- MnGeO4 (I41md): r²SCAN conventional cell volume 222.2 Å³, number of formula units Z 4
- W2SnSr4O12 (R-3): r²SCAN conventional cell volume (hexagonal axes, 57 atoms) 743.3 Å³, volume per atom 13.04 Å³
- Li2Al2SeS3 (Pc): r²SCAN+rVV10 conventional cell volume (16 atoms) 326.4 Å³
- Ta3O (C2/m): r²SCAN conventional cell volume 117.1 Å³, number of formula units Z 2
- Bi4Ba8O3 (I4/mmm): r²SCAN+rVV10 conventional cell volume (Z = 2) 1049 Å³
- AlFe2Mo (Fm-3m): MACE-MPA-0 (machine-learned potential) (remark: not the ground state) conventional cell volume 201.3 Å³, number of atoms in the cell 16
- NiCo2Cu (R-3m): PBE conventional cell volume (hexagonal axes, 12 atoms) 133.8 Å³
- Zn3Pd2Ti (P4mm): MACE-MPA-0 (machine-learned potential) conventional cell volume (Z = 1) 89.78 Å³
- Pb4Ni3Pt2 (P3m1): PBEsol conventional cell volume 168.0 Å³, number of formula units Z 1
- InSbO4 (I4_1/amd): MS2 conventional cell volume (24 atoms) 325.5 Å³
- NbAsP (P2/c): PBEsol conventional cell volume 399.8 Å³, number of formula units Z 8
- InNi2Y (Pmma): r²SCAN conventional cell volume 141.1 Å³, number of formula units Z 2, volume per atom 17.63 Å³